DFT results

We ran HSE06+SOC on holes in PdSeO4 [C2/c] and found that its maximum PF/τ at 300 K is 12 ×10¹⁰ W/(m K² s), its maximum PF/τ at 600 K is 16 ×10¹⁰ W/(m K² s) and its maximum PF/τ at 900 K is 16 ×10¹⁰ W/(m K² s).